r²SCAN+rVV10 gives La6As2PS3 in C2/m an E_above_hull of 4 meV atom⁻¹, an E_coh per atom of 5.87 eV per atom, a Fermi-level density of states of 0.36 per eV per atom, an unrenormalised electronic heat capacity coefficient of 10.2 mJ/(mol K²) and a ρ of 5.68 g/cm3.

r2SCAN predicts that Ta2Ru3Ge in P4/mmm has an E_above_hull of 110 meV atom⁻¹, an E_coh per atom of 6.78 eV per atom, a Fermi-level density of states of 0.61 per eV per atom, an unrenormalised electronic heat capacity coefficient of 8.64 mJ/(mol K²), a ρ of 13.63 g/cm3 and a heat of formation with spin-orbit effects included of -0.338 eV per atom.

r2SCAN predicts that ScZrTi2Bi2 in I4mm has an E_above_hull of 55 meV atom⁻¹, an E_coh per atom of 4.38 eV per atom, a Fermi-level density of states of 0.52 per eV per atom, an unrenormalised electronic heat capacity coefficient of 7.32 mJ/(mol K²), a ρ of 8.13 g/cm3 and a heat of formation with spin-orbit effects included of -0.407 eV per atom.

r2SCAN predicts that Pd5Cu2Al in Pbam has an E_above_hull of 8 meV atom⁻¹, an E_coh per atom of 4.39 eV per atom, a Fermi-level density of states of 0.25 per eV per atom, an unrenormalised electronic heat capacity coefficient of 4.64 mJ/(mol K²) and a ρ of 10.28 g/cm3.

r2SCAN predicts that Sc4CoBi in C2/c has an E_above_hull of 40 meV atom⁻¹, an E_coh per atom of 4.25 eV per atom, a Fermi-level density of states of 0.49 per eV per atom, an unrenormalised electronic heat capacity coefficient of 6.96 mJ/(mol K²), a ρ of 5.49 g/cm3 and a heat of formation with spin-orbit effects included of -0.379 eV per atom.

r2SCAN predicts that TiCu2Au in F-43m has an E_above_hull of 81 meV atom⁻¹, an E_coh per atom of 4.13 eV per atom, a Fermi-level density of states of 0.79 per eV per atom, an unrenormalised electronic heat capacity coefficient of 7.44 mJ/(mol K²), a ρ of 10.86 g/cm3 and a heat of formation with spin-orbit effects included of -0.184 eV per atom.

r2SCAN gives V2Ni5Ir2 in P-1 an E_above_hull of 83 meV atom⁻¹, an E_coh per atom of 5.42 eV per atom, a Fermi-level density of states of 1.00 per eV per atom, an unrenormalised electronic heat capacity coefficient of 21.15 mJ/(mol K²), a ρ of 12.1 g/cm3 and a heat of formation with spin-orbit effects included of -0.217 eV per atom.

r2SCAN gives Hf4ZnPN2 in P-6m2 an E_above_hull of 124 meV atom⁻¹, an E_coh per atom of 6.28 eV per atom, a Fermi-level density of states of 0.22 per eV per atom, an unrenormalised electronic heat capacity coefficient of 4.08 mJ/(mol K²), a ρ of 11.56 g/cm3 and a heat of formation with spin-orbit effects included of -1.291 eV per atom.

r2SCAN predicts that DyPt8P2 in C2/m (remark: 4f levels left out) has an E_above_hull of 0.0 meV atom⁻¹, a Fermi-level density of states of 0.40 per eV per atom, an unrenormalised electronic heat capacity coefficient of 10.3 mJ/(mol K²), a ρ of 16.64 g/cm3 and a heat of formation with spin-orbit effects included of -0.679 eV per atom.

r2SCAN gives IrCuZn2 in P4/mmm an E_above_hull of 0.0 meV atom⁻¹, an E_coh per atom of 3.72 eV per atom, a Fermi-level density of states of 0.25 per eV per atom, an unrenormalised electronic heat capacity coefficient of 2.36 mJ/(mol K²), a ρ of 12.32 g/cm3 and a heat of formation with spin-orbit effects included of -0.222 eV per atom.

r2SCAN predicts that Mn3CP in Cmcm has an E_above_hull of 48 meV atom⁻¹, an E_coh per atom of 4.44 eV per atom, a Fermi-level density of states of 0.42 per eV per atom, an unrenormalised electronic heat capacity coefficient of 4.90 mJ/(mol K²) and a ρ of 6.28 g/cm3.

r2SCAN predicts that UCuPN in P4/nmm has an E_above_hull of 0.0 meV atom⁻¹, an E_coh per atom of 5.53 eV per atom, a Fermi-level density of states of 0.31 per eV per atom, an unrenormalised electronic heat capacity coefficient of 2.92 mJ/(mol K²), a ρ of 9.98 g/cm3 and a heat of formation with spin-orbit effects included of -1.180 eV per atom.